DFT results

Compound & Space group & Method & Result & observed \\
\hline
HfNb$_2$Si$_2$C$_5$ & R3m, rhombohedral & PBEsol+DMFT & electronic specific heat coefficient C$_{el}$/T 10.92 mJ/(mol K²) & - \\
Pd3S8 & R-3 & r2SCAN & energy above the ground-state hull 57 meV per atom; atomization energy per atom 3.49 eV/atom; N(E$_F$) 0.39 per eV per atom; band-structure Sommerfeld coefficient γ$_{band}$ 10.1 mJ/(mol K²); density ρ 4.74 g/cc & - \\
NbNiZn & P$\bar{6}$2m, hexagonal & r2SCAN & energy above the ground-state hull 30 meV per atom; atomization energy per atom 4.40 eV/atom; N(E$_F$) 0.47 per eV per atom; band-structure Sommerfeld coefficient γ$_{band}$ 3.33 mJ/(mol K²); density ρ 8.74 g/cc & - \\
Mn$_3$CrSe$_6$ & R3, rhombohedral & r2SCAN & energy above the ground-state hull 46 meV per atom; atomization energy per atom 3.59 eV/atom; N(E$_F$) 0.29 per eV per atom; band-structure Sommerfeld coefficient γ$_{band}$ 6.9 mJ/(mol K²); density ρ 5.49 g/cc & - \\
U$_6$Mn & I4/mcm, tetragonal & r2SCAN & energy above the ground-state hull 126 meV per atom; atomization energy per atom 5.05 eV/atom; N(E$_F$) 1.88 per eV per atom; band-structure Sommerfeld coefficient γ$_{band}$ 31.01 mJ/(mol K²); density ρ 17.97 g/cc; ΔE$_f$ with SOC 0.061 eV/atom & Sommerfeld coefficient = 98.7 mJ/(mol K²), density = 17.8 g/cm³ \\
Au$_4$GaSnSb$_2$ & I4/mmm, tetragonal & r2SCAN & energy above the ground-state hull 59 meV per atom; atomization energy per atom 3.16 eV/atom; N(E$_F$) 0.40 per eV per atom; band-structure Sommerfeld coefficient γ$_{band}$ 7.60 mJ/(mol K²); density ρ 11.36 g/cc; ΔE$_f$ with SOC -0.053 eV/atom & - \\
inverse spinel NiGa$_2$O$_4$ & P4$_1$22, tetragonal & r2SCAN+U & molar heat capacity at constant volume at 50 K 11.2 J/(mol K); molar heat capacity at constant volume at 100 K 43.4 J/(mol K); molar heat capacity at constant volume at 200 K 99.4 J/(mol K); molar heat capacity at constant volume at 298 K 130.2 J/(mol K); molar heat capacity at constant volume at 600 K 161.0 J/(mol K); molar heat capacity at constant volume at 1000 K 169.4 J/(mol K) & - \\
LiIn$_5$Se$_4$S$_4$ & F$\bar{4}$3m, cubic & r2SCAN+rVV10, harmonic, at constant volume & r2SCAN harmonic phonon heat capacity at 298 K 325 J/(mol K) & - \\